## MoGa₃O₆ in R3̄
r2SCAN results
total magnetic moment per formula unit: 0.00 μB

## DyKS₂ in R3̄m
r²SCAN+rVV10 results
remark: 4f moments left out
magnetic moment per formula unit: 0.00 μB

## TaCrSr₂O₆ in P4/mbm
LAK results
remark: not the ground state
total magnetic moment per formula unit: 3.0 μB

## ReMoW₂S₈ in P6̄m2
PBE+D3(BJ) results
magnetic moment: 0.36 μB/formula unit